Calculated properties

Q: What does DD-RSH-CAM give for a V$_\text{Na}^{0}$ center in NaCd$_{2}$GaO$_{4}$ [I$\bar{4}$2m] (40-site supercell) (remark: doubtful)?
A: The net spin moment of the cell is 0.250 μB and the largest spin moment on one atom is 0.107 μB.

Task: estimate the TASK result for an O$_\text{N}$ center in a sheet of AlB$_{2}$N$_{3}$ (16.7% O-doped).
Answer: net spin moment of the cell 1 μB and largest spin moment on one atom 0.204 μB

Q: What does rVV10 give for a Te$_\text{Br}$ center in CuH$_{6}$N$_{2}$Br [C2/c] (25% Te-doped)?
A: The net spin moment of the cell is 1 μB and the largest spin moment on one atom is 0.242 μB.

Q: What does HSE12s give for S substituting for O (5-fold site) in LaFeO3 [Imma] (4.17% S) (remark: doubtful: the run may have ended in a false, metastable or unconverged electronic or spin state)?
A: The net spin moment of the cell is 36 μB and the largest spin moment on one atom is 4.260 μB.

Q: What does DFT (PBEsol) give for a Cu$_\text{Ag}^{0}$ center in AgCuAsO$_{4}$ [I$\bar{4}$] (28-site supercell) (remark: doubtful: the moment doesn't fit the electron count, so bands are partly filled on this k-mesh)?
A: The net spin moment of the cell is 3.778 μB and the largest spin moment on one atom is 0.489 μB.

Q: What does PBEsol+SOC give for an Ir$_\text{Mg}$ center in wurtzite magnesium telluride (6.25% Ir-doped)?
A: The net spin moment of the cell is 2.918 μB, the largest spin moment on one atom is 1.456 μB and the largest orbital moment on one atom, in size is 0.599 μB.

Q: What does DFT-LDA give for a Mn$_\text{Si}$ center (site 2 of 3) in orthorhombic barium disilicide (1 of 16 replaced) (remark: doubtful: the moment doesn't fit the electron count, so bands are partly filled on this k-mesh)?
A: The net spin moment of the cell is 4.642 μB and the largest spin moment on one atom is 3.434 μB.

Task: estimate the DD-r²SCANH result for a V$_\text{Cs}^{0}$ center in Cs$_{2}$LiCrI$_{6}$ [P$\bar{3}$m1] (30-site supercell).
Answer: net spin moment of the cell 10 μB and largest spin moment on one atom 3.301 μB

Q: What does mTASK give for a Ti$_\text{In}$ center in ordered In$_{0.5}$Ga$_{0.5}$P$_{0.75}$As$_{0.25}$ [Amm2] (1 of 8 replaced)?
A: The net spin moment of the cell is 1 μB and the largest spin moment on one atom is 1.012 μB.

Q: What does r²SCAN+D4 give for a V$_\text{Sb}^{0}$ center in ordered GaAs$_{0.75}$Sb$_{0.25}$ [I$\bar{4}$2m] (40-site supercell)?
A: The net spin moment of the cell is 1 μB and the largest spin moment on one atom is 0.069 μB.

Q: What does GAM give for a Fe$_\text{Cd}$ center in CdCN$_{2}$ (cadmium cyanamide) [R$\bar{3}$m] (1 of 13 replaced)?
A: The net spin moment of the cell is 4 μB and the largest spin moment on one atom is 3.572 μB.

Task: estimate the DFT (PBEsol) result for a V$_\text{Ra}^{0}$ center in RaSr$_{2}$S$_{3}$ [P$\bar{3}$m1] (24-site supercell) (remark: doubtful: the moment doesn't fit the electron count, so bands are partly filled on this k-mesh).
Answer: net spin moment of the cell 1.641 μB and largest spin moment on one atom 0.114 μB

Q: What does TASK give for S substituting for Cl in Cs2LiRhCl6 [P-3m1] (1 in 18)?
A: The net spin moment of the cell is 1 μB and the largest spin moment on one atom is 0.457 μB.

Q: What does WC give for a neutral P vacancy (site 2 of 4) in GaAl5P6 [R3] (48-atom cell)?
A: The net spin moment of the cell is 1 μB and the largest spin moment on one atom is 0.128 μB.

Q: What does WC give for a Fe$_\text{Pd}$ center in BaPdAg$_{2}$In$_{4}$ [R$\bar{3}$m] (1 of 4 replaced) (remark: doubtful)?
A: The net spin moment of the cell is 2.044 μB.

Task: estimate the rev-vdW-DF2 result for a Br$_\text{O}$ center (3-fold site) in M-type yttrium tantalate (1 of 16 replaced).
Answer: net spin moment of the cell 1 μB

Q: What does DFT (PBEsol) give for a Te$_\text{As}^{0}$ center in CrAsTe [P2$_{1}$3] (24-site supercell)?
A: The net spin moment of the cell is 23 μB and the largest spin moment on one atom is 2.879 μB.

Q: What does N12 give for a Ni$_\text{Ag}$ center in AgTaCl$_{6}$ [R$\bar{3}$] (1 of 4 replaced)?
A: The net spin moment of the cell is 1 μB and the largest spin moment on one atom is 1.095 μB.

Q: What does PBEsol+U give for a Sn$_\text{V}$ center in Ca$_{3}$V$_{2}$O$_{8}$ (calcium orthovanadate) [C2/m] (1 of 8 replaced)?
A: The net spin moment of the cell is 1.002 μB and the largest spin moment on one atom is 0.572 μB.

Q: What does r²SCAN-L give for Zn substituting for Nb in ferroelectric LiNbO3 [R3c] (1 in 8)?
A: The net spin moment of the cell is 3 μB and the largest spin moment on one atom is 0.677 μB.

Task: estimate the HLE17 result for H4Mn2P2SO9 [P1] (far pair) (remark: not the ground state).
Answer: net spin moment of the cell 16 μB and largest spin moment on one atom 4.043 μB

Q: What does rev-vdW-DF2 give for a neutral H interstitial in Ba2CoSi2O7 [C2/c] (24-atom cell)?
A: The net spin moment of the cell is 5 μB and the largest spin moment on one atom is 2.481 μB.

Q: What does r2SCAN meta-GGA give for Sb substituting for Co in L10 CoPt [P4/mmm] (1 in 16) (remark: doubtful)?
A: The net spin moment of the cell is 36.66 μB.

Q: What does DFT (PBEsol) give for a Sc$_\text{Zn}^{0}$ center in ScZnCrO$_{4}$ [Imma] (28-site supercell) (remark: doubtful)?
A: The net spin moment of the cell is 0.001 μB and the largest spin moment on one atom is 2.549 μB.